Bi2Sb2STeSe4 (Pm) by PET-OMat-S+D3(BJ) (machine-learned potential) → cell volume V 279.4 Å³, number of formula units Z 1
Mn2AlO4 (Imma) by CHGNet 0.3.0 (machine-learned potential) → unit cell volume 306.8 Å³, number of atoms in the cell 28, volume per atom 10.96 Å³
Pd2Ag5 (C2/c) by PET-OMat-S (machine-learned potential) → unit-cell volume 476.6 Å³, number of atoms in the cell 28, volume per atom 17.02 Å³
Li6FeCl8 (Fm-3m) by DFT (r2SCAN) → volume of the conventional unit cell 1076 Å³, number of atoms in the cell 60, volume per atom 17.93 Å³
HfGe3Zr4N2 (Fmmm) by DFT (r2SCAN) → conventional cell volume 703.8 Å³, number of atoms in the cell 40
Ba3Mg6Pt3Ag2Au (Fmm2) by PET-OMAD-S (machine-learned potential) → unit cell volume 1420 Å³, number of atoms in the cell 60
BaGa2Te4 (Cccm) by r2SCAN+rVV10 → unit cell volume 977.8 Å³, number of atoms in the cell 28, volume per atom 34.92 Å³
potassium tribromide (KBr3) (P-1) by PET-OMat-S+D3(BJ) (machine-learned potential) → volume of the unit cell (8 atoms) 287.3 Å³, volume per atom 35.91 Å³
NbW3S8 (Pm) by rev-vdW-DF2 → conventional cell volume (12 atoms) 221.2 Å³
Cs3ClBr2 (Immm) by hybrid DFT (HSE06) → unit cell volume 571.7 Å³, number of atoms in the cell 12, volume per atom 47.64 Å³
TaReSe4 (P-6m2) by PBE+D3(BJ) → volume of the unit cell 121.9 Å³, number of atoms in the cell 6
InZr4N3 (P6_3/mmc) by DFT (r2SCAN) → unit cell volume 235.5 Å³, number of formula units Z 2, volume per atom 14.72 Å³
Rb2MgTe2 (Ibam) by DFT (r2SCAN) → unit cell volume 825.0 Å³, number of formula units Z 4, volume per atom 41.25 Å³
CdHgSbCl (P3m1) by MACE-MPA-0 (machine-learned potential) → cell volume (Z = 1) 141.0 Å³
Np2PuO6 (Immm) by r2SCAN+U → unit cell volume 240.1 Å³, number of atoms in the cell 18
CaY7Si8Te24 (R3) by DFT (r2SCAN) → unit cell volume (hexagonal axes, 120 atoms) 4176 Å³